Crystal	Space group	Case	Theory	Remark	Result
MgScPdIn	F-43m, cubic	-	rSCAN	-	density of states within about 0.2 eV of the Fermi level 0.492 states/eV per atom; mean Fermi velocity 6.193 10⁵ m/s
HfZr3Bi4	Pmmn	-	r2SCAN+rVV10	-	absorption of a small sphere in water (400 to 700 nm) 13 μm²/μm³; absorption of a small sphere in water (700 to 1350 nm) 5.5 μm²/μm³
V(NH3)O2F	Pc	-	r2SCAN+D4	-	volume 9.0 Å³/atom
zeta-CoZn13	-	-	r²SCAN	-	density 7.81 g/cm³; energy above competing phases -11 meV/atom; cohesive energy 1.75 eV/atom; states at Fermi level 0.18 per eV per atom
EuGe	Cmcm, orthorhombic	-	r²SCAN	-	reflectance (450 nm) 41 %; reflectance (550 nm) 37 %; reflectance (633 nm) 35 %; reflectance (650 nm) 35 %
Cs2KMoI6	Fm-3m, cubic	-	HSE06	-	theoretical band gap 2.89 eV
Mg2Pd3Sn2	R3m, rhombohedral	palladium-site cadmium (site 2 of 3), 1 in every 12 substituted	r²SCAN	doubtful	substitution energy 1.91 eV
Na2Ru(NO)(NO2)4(OH)·2H2O	C2/m, monoclinic	-	r²SCAN	-	field gradient Vzz (Ru) -1.11 ×10²¹ V/m²; field gradient's asymmetry (Ru) 0.77; quadrupole coupling size (Ru) 12.3 MHz; highest NQR line (Ru) 3.38 MHz
PrAgSb2	P4/nmm, tetragonal	-	r2SCAN+rVV10	-	elastic constant (C11) 126 GPa; elastic constant (C12) 59.6 GPa; elastic constant (C13) 48.8 GPa; elastic constant (C33) 89.5 GPa; elastic constant (C44) 33.4 GPa; elastic constant (C66) 54.0 GPa
NaPuO2	C2/c, monoclinic	-	r²SCAN	-	sizes of spin moments (with spin-orbit coupling, Pu) 4.21 μB; net spin moment (with spin-orbit coupling) 4.85 μB per formula unit
CuSbSe3	Cmc21, orthorhombic	-	r2SCAN+rVV10	-	wavelength (dip in reflectance) 550 nm; reflectance (dip in reflectance) 25 %
Pd2Au2Zn	I4/mmm, tetragonal	-	HSE06	-	energy of formation -0.40 eV/atom
MnTiWO6	P-31c	-	r2SCAN+U	-	electron mass (in the ab plane) 3.2 m_e; electron mass (along c) 9.5 m_e
CrMoSiO6	P42nm	-	HSE06	-	sizes of the largest moments within atomic spheres (Cr) 2.40 μB; sizes of the largest moments within atomic spheres (Mo) 0.56 μB
Ba2AgAl2	C2/c, monoclinic	-	r²SCAN	-	permittivity at 633 nm (ε1) -0.34; permittivity at 633 nm (ε2) 17
ScTaO4	P21/c, monoclinic	at a temperature of 300 K	r²SCAN	-	cubic forces at classical thermal displacements percent of harmonic 14; four phonon percent of heat carrying phonons scattering 9; tunnelling percent of conductivity 5
Nb3Sb2Te5	I-43m	N on Te's site, site 12d at 0.25 0.5 0	r2SCAN with HSE06 band edges	further charges may be stable	unpaired electrons (charge 0) 1; unpaired electrons (charge -1) 0.00
V3Sn	Pm-3n, cubic	double counting: fixed, bands: pbesol, kelvin: 600	PBEsol+DMFT at 600 K with a fixed double counting	-	magnetic ions' share of the states at the poorer edge of the gap by DMFT, taken as 0 if there is no gap or a wide band sets it 0.00 %
TiPdPt	Pnma	-	r²SCAN	-	absorption of a small sphere in water (400 to 700 nm) 9.6 μm²/μm³; absorption of a small sphere in water (700 to 1350 nm) 3.8 μm²/μm³
Ni2RuPd	P4/mmm, tetragonal	-	HSE06	-	theoretical band gap 0.00 eV
KH3PO3F	P21/c, monoclinic	valence-band holes	HSE06 with spin–orbit coupling	The holes are so heavy that they may hop rather than move in bands, which the calculation assumes	Seebeck coefficient at 300 K (doping 1e+18 per cm³) 747 μV/K; Seebeck coefficient at 300 K (doping 1e+19 per cm³) 548 μV/K; Seebeck coefficient at 300 K (doping 1e+20 per cm³) 350 μV/K; Seebeck coefficient at 300 K (doping 1e+21 per cm³) 148 μV/K
Ba2MnO4	Pnma, orthorhombic	-	HSE06	-	sizes of the largest moments within atomic spheres (Mn) 2.31 μB
Ni2Rh6Zn	C2/c	-	r²SCAN	-	magnetisation 0.45 T; spin polarisation at Fermi level -5 %
NaTlPo	P4/nmm, tetragonal	-	r2SCAN+rVV10	-	electrons per atom (filled shells, Tl 6s) 1.9; band centre from the valence band top (filled shells, Tl 6s) -5.10 eV; electrons per atom (filled shells, Tl 6p) 1.2; band centre from the valence band top (filled shells, Tl 6p) -2.23 eV; electrons per atom (filled shells, Po 6p) 4.7; band centre from the valence band top (filled shells, Po 6p) -1.36 eV